Simulation summary

When the Mn-Zn compound MnZn3 (space group No. 194) is calculated with DFT-r2SCAN, the mean Mn Bader volume is 12.8 Å3 and the mean Zn Bader volume is 14.4 Å3.
When La5Al2As (space group I4/mcm) is calculated with DFT-r2SCAN, the mean La Bader volume is 27.5 Å3, the mean Al Bader volume is 32.0 Å3 and the mean As Bader volume is 34.7 Å3.
We ran r²SCAN+U on the barium iron scandium oxide Ba2FeScO5 (space group No. 36) and found that its mean Ba Bader volume is 22.7 Å3, its mean Fe Bader volume is 9.7 Å3, its mean Sc Bader volume is 8.9 Å3 and its mean O Bader volume is 15.3 Å3.
When the Sc-Co-Ni-Ga compound ScCoNiGa (space group No. 216) is calculated with DFT-r2SCAN, the mean Sc Bader volume is 9.7 Å3, the mean Co Bader volume is 14.5 Å3, the mean Ni Bader volume is 15.0 Å3 and the mean Ga Bader volume is 14.8 Å3.
When the Mg-Ni-Ga compound MgNi6Ga6 (space group No. 71) is calculated with DFT-r2SCAN, the mean Mg Bader volume is 5.8 Å3, the mean Ni Bader volume is 12.7 Å3 and the mean Ga Bader volume is 14.6 Å3.
When Na2ErWO4(PO4) (space group Ibca) is calculated with DFT-r2SCAN, the mean Na Bader volume is 9.8 Å3, the mean Er Bader volume is 11.9 Å3, the mean W Bader volume is 11.7 Å3, the mean P Bader volume is 2.7 Å3 and the mean O Bader volume is 17.1 Å3.
When C14H16CdN2O6S (space group No. 15) is calculated with r²SCAN+rVV10, the mean N Bader volume is 13.8 Å3, the mean H Bader volume is 4.9 Å3, the mean Cd Bader volume is 15.3 Å3, the mean C Bader volume is 9.5 Å3, the mean O Bader volume is 16.7 Å3 and the mean S Bader volume is 3.6 Å3.
We ran r²SCAN+rVV10 on Ba2Br6Ge (space group No. 14) and found that its mean Ba Bader volume is 27.0 Å3, its mean Ge Bader volume is 17.2 Å3 and its mean Br Bader volume is 37.3 Å3.